DFT results

r²SCAN predicts that Mg3TiPt12 [P4/mmm] has a ρλ product along the least favorable axis of 14.8 ×10⁻¹⁶ Ω m².

r²SCAN predicts that MgVSn4 [I4/mcm] has a ρλ product along the least favorable axis of 21.8 ×10⁻¹⁶ Ω m² and a spin polarization P of the electric current of -58 %.